Simulation summary

When AuCa8Sb5 (I-4, tetragonal) is calculated with r2SCAN+rVV10, the unit-cell volume (28 atoms) is 828.2 Å³. We ran PET-OMAD-S (machine-learned potential) on Ba3AsCl3 (Pm-3m) and found that its unit-cell volume (Z = 1) is 260.5 Å³. When BaTe2Cl (Cmcm) is calculated with optB86b-vdW, the unit-cell volume (Z = 4) is 515.2 Å³. When As3GaIn4N2 (R3m, rhombohedral) is calculated with PET-OMat-S (machine-learned potential), the unit-cell volume (hexagonal axes, 30 atoms) is 688.1 Å³ and the volume per atom is 22.94 Å³. When BaSrAuN (Cmcm) is calculated with DFT-r2SCAN, the unit-cell volume is 407.8 Å³ and the number of atoms in the cell is 16. We ran DFT-PBEsol on Fe2NiPt3 (C2/m, monoclinic) and found that its unit-cell volume (12 atoms) is 159.2 Å³. When SnTiV (P-3m1, trigonal) is calculated with DFT-PBE, the unit-cell volume is 105.1 Å³, the number of formula units Z is 2 and the volume per atom is 17.52 Å³. We ran GAM on BiNaTe2 (R-3m, rhombohedral) and found that its unit-cell volume (hexagonal axes) is 434.3 Å³ and its number of atoms in the cell is 12. We ran DFT-r2SCAN on CCuV2 (R3m, rhombohedral) and found that its unit-cell volume (hexagonal axes, 12 atoms) is 136.2 Å³. We ran DFT-r2SCAN on CaPd2Sb2 (P4/nmm, tetragonal) and found that its unit-cell volume is 226.3 Å³ and its number of atoms in the cell is 10. We ran DFT-r2SCAN on EuNpO3 (Pnma, orthorhombic) and found that its unit-cell volume is 311.8 Å³ and its number of atoms in the cell is 20. When L12 Ag3Au is calculated with EAM (force field), the unit-cell volume (Z = 1) is 67.24 Å³. When strontium disulfide (I4/mcm, tetragonal) is calculated with DFT-r2SCAN, the unit-cell volume (Z = 4) is 288.4 Å³. When Al5GaN6Zr12 (P-62m, hexagonal) is calculated with PET-OMat-S (machine-learned potential), the unit-cell volume is 396.5 Å³ and the number of formula units Z is 1. We ran r2SCAN+D3 on beta-iron selenide (P4/nmm, tetragonal) and found that its unit-cell volume (4 atoms) is 84.36 Å³. We ran DFT-PBEsol on BaCs2SSe3Zn2 (Cm, monoclinic) and found that its unit-cell volume (Z = 2) is 568.0 Å³.